O₆OsRb₅ (space group C2/m) was studied in DFT (r2SCAN), where its cell volume V equals 454.3 Å³, its number of atoms in the cell equals 24 and its volume per atom equals 18.93 Å³.

Mo₅Ta₃ (space group Pmmm) was studied in EAM (force field), where its cell volume V (Z = 1) equals 131.0 Å³.

InN (space group F-43m) was studied in PET-MAD-S 1.6 (machine-learned potential), where its cell volume V equals 124.7 Å³ and its number of formula units Z equals 4.

Within PET-OMat-S (machine-learned potential), LiSbTe₂ (space group Fd3̄m) is found to have a cell volume V (Z = 16) of 1843 Å³ and a volume per atom of 28.80 Å³.